formula  space group  theory  net magnetic moment [μB/formula unit]
Fe<sub>5</sub>Pt<sub>6</sub>Ni  Cmmm  DFT (PBEsol)  17.65
CsBaAs  P4/nmm  r2SCAN+rVV10  0.00